r2SCAN+rVV10 shifted to the HSE06 gap predicts that orthorhombic MgAgLiBr4 (space group #74) has a refractive index along the a axis at 589 nm of 1.90, an index of refraction for b-polarized light (589 nm) of 1.92 and a refractive index at 589 nm for light polarized along c of 1.91. r2SCAN shifted to the HSE06 gap with spin–orbit coupling gives trigonal Pd3NiTl2Se6 (space group #164) a refractive index perpendicular to the c axis at 589 nm of 4.04 and a refractive index at 589 nm for light polarized along c of 3.80. r2SCAN+U shifted to the HSE06 gap gives monoclinic Na2MnS2O8 (space group #15) a principal index of refraction at λ = 589 nm with vibration direction 4° from c of 1.60, an index of refraction for b-polarized light (589 nm) of 1.61 and a n(589 nm) nearly ⊥ bc of 1.61. r2SCAN shifted to the HSE06 gap gives trigonal Ag2IrLiH6 (space group #164) a refractive index perpendicular to the c axis at 589 nm of 2.22 and a refractive index at 589 nm for light polarized along c of 1.93. r2SCAN shifted to the HSE06 gap predicts that SbP2O7 (space group P21/c) has an index of refraction for b-polarized light (589 nm) of 1.72, a principal index of refraction at λ = 589 nm with vibration direction 25° from c of 1.72 and an index of refraction at 25° to the a-axis for a wavelength of 589 nm of 1.74. r2SCAN+rVV10 shifted to the HSE06 gap predicts that Rb2BiPuSe4 (space group P2/m) has a refractive index at 589 nm normal to the ab plane of 2.45, a refractive index along the a axis at 589 nm of 2.70 and an index of refraction for b-polarized light (589 nm) of 2.85. r2SCAN shifted to the HSE06 gap with spin–orbit coupling gives tetragonal cesium lead tribromide a refractive index perpendicular to the c axis at 589 nm of 2.33 and a refractive index at 589 nm for light polarized along c of 2.48. r2SCAN+rVV10 shifted to the HSE06 gap predicts that Nb3Cl8 (space group P-3m1) has a refractive index perpendicular to the c axis at 589 nm of 2.89 and a refractive index at 589 nm for light polarized along c of 2.19. r2SCAN shifted to the HSE06 gap predicts that Ac3PtO6 (space group P2/m) has an index of refraction for b-polarized light (589 nm) of 1.96, an index of refraction at 39° to the a-axis for a wavelength of 589 nm of 1.97 and a principal index of refraction at λ = 589 nm with vibration direction 25° from c of 2.22. r2SCAN shifted to the HSE06 gap predicts that trigonal MoPaBiO6 (space group #163) has a refractive index perpendicular to the c axis at 589 nm of 2.19 and a refractive index at 589 nm for light polarized along c of 2.61. r2SCAN+rVV10 shifted to the HSE06 gap gives RbHgF (space group P4/nmm) a refractive index perpendicular to the c axis at 589 nm of 3.60 and a refractive index at 589 nm for light polarized along c of 2.16. r2SCAN shifted to the HSE06 gap predicts that rhombohedral RuNa4H6 (space group #167) has a refractive index perpendicular to the c axis at 589 nm of 1.90 and a refractive index at 589 nm for light polarized along c of 1.91.